{"formula": "Ca11GaP9", "sg": "Iba2", "xc": "r²SCAN", "electron DOS effective mass [mₑ]": 4.6, "Nc at 300 K [cm⁻³]": 2.5e+20, "splitting between the lowest and second-lowest conduction bands [eV]": 0.00, "effective hole mass [mₑ]": 0.52, "valence band DOS mass [mₑ]": 0.54, "300 K effective density of valence-band states NV [cm⁻³]": 1e+19}